Calculated properties

At the HSE06+D3(BJ) level, VTiMoS₆ (No. 156) shows a cell volume V (9 atoms) of 151.7 Å³.
According to r2SCAN meta-GGA, orthorhombic yttrium cobaltite has a cell volume V (20 atoms) of 204.4 Å³.
According to PET-OMAD-S (machine-learned potential), Ba₂Pt₄Cu₅Au (No. 65) has a cell volume V of 429.8 Å³ and a number of atoms in the cell of 24.
According to DFT (PBEsol), SrBaO4 (C2/m) has a cell volume V of 177.8 Å³ and a number of atoms in the cell of 12.
At the r2SCAN+rVV10 level, MgZnSi₂As₄ (No. 82) shows a cell volume V of 355.4 Å³ and a number of formula units Z of 2.
At the r2SCAN meta-GGA level, diniobium carbide (Nb₂C) (No. 164) shows a cell volume V (3 atoms) of 42.36 Å³.
At the rVV10 level, Nb₂AlC MAX phase (No. 194) shows a cell volume V (8 atoms) of 118.8 Å³.
At the HSE06 hybrid DFT level, RaAs₂O₆ (No. 162) shows a cell volume V of 125.6 Å³ and a number of atoms in the cell of 9.
At the r2SCAN meta-GGA level, Ta₃C₂ (No. 167) shows a cell volume V (hexagonal axes) of 383.4 Å³, a number of atoms in the cell of 30 and a volume per atom of 12.78 Å³.
At the r2SCAN meta-GGA level, Sr₂Pd₄P₃ (No. 119) shows a cell volume V of 342.7 Å³ and a number of atoms in the cell of 18.
At the r2SCAN meta-GGA level, SnHg₅S₆ (No. 10) shows a cell volume V of 257.3 Å³ and a number of atoms in the cell of 12.
According to r2SCAN+D3(BJ), tetragonal bismuth oxide bromide (No. 129) has a cell volume V of 125.9 Å³ and a number of formula units Z of 2.
At the r2SCAN meta-GGA level, Sr₂CdO₃ (No. 139) shows a cell volume V of 191.0 Å³ and a number of formula units Z of 2.
At the LAK level, Y2PtAu (Fm-3m) shows a cell volume V (Z = 4) of 367.6 Å³.
According to HSE06+D3(BJ), ZrTi3S8 (R-3m) has a cell volume V (hexagonal axes) of 699.7 Å³ and a number of atoms in the cell of 36.
According to r2SCAN meta-GGA, Rb₂HgAsBr₆ (No. 225) has a cell volume V (40 atoms) of 1364 Å³ and a volume per atom of 34.09 Å³.
At the r2SCAN+rVV10 level, KInZrBr₆ (No. 163) shows a cell volume V of 642.6 Å³ and a number of formula units Z of 2.
According to Stillinger-Weber (force field), Hg₅S₂Se₂Te (No. 44) has a cell volume V (20 atoms) of 557.2 Å³.
According to DFT (PBEsol), Cs₃Cl₂Br (No. 164) has a cell volume V of 255.8 Å³ and a number of atoms in the cell of 6.
At the r2SCAN meta-GGA level, CuAu-I ordered In₀.₅Ga₀.₅As (No. 115) shows a cell volume V (4 atoms) of 102.2 Å³.
At the DFT (PBE) level, corundum-type vanadium(III) oxide (No. 167) shows a cell volume V (hexagonal axes) of 293.1 Å³ and a number of formula units Z of 6.
According to SevenNet-l3i5 (machine-learned potential), α-cristobalite SiO2 (P41212) has a cell volume V of 184.9 Å³ and a number of atoms in the cell of 12.
According to r2SCAN+rVV10, TiTaO₄ (No. 109) has a cell volume V (Z = 4) of 270.0 Å³.
At the CHGNet 0.3.0 (machine-learned potential) level, Ca₂TiSnO₆ (No. 123) shows a cell volume V (Z = 1) of 126.1 Å³ and a volume per atom of 12.61 Å³.
According to SOGGA, WIr₂Ni (No. 123) has a cell volume V (4 atoms) of 53.92 Å³.
According to DFT (PBE), Sn₄S₃Se (No. 12) has a cell volume V of 410.9 Å³, a number of formula units Z of 2 and a volume per atom of 25.68 Å³.
According to DFT (PBEsol), WSi₅C₆ (No. 156) has a cell volume V (Z = 1) of 128.8 Å³.
According to r2SCAN meta-GGA, La₅MnPb₃ (No. 57) has a cell volume V of 1165 Å³ and a number of atoms in the cell of 36.
According to AM05, V₂AgCu (No. 99) has a cell volume V of 54.59 Å³ and a number of atoms in the cell of 4.
At the r2SCAN+rVV10 level, CaLaCuSe₃ (No. 62) shows a cell volume V (Z = 4) of 568.3 Å³.
According to DFT (PBEsol), WHfTiO₆ (No. 149) has a cell volume V (Z = 1) of 99.28 Å³.
At the DFT (PBEsol) level, MnAl₃O₆ (No. 146) shows a cell volume V (hexagonal axes, Z = 3) of 268.1 Å³.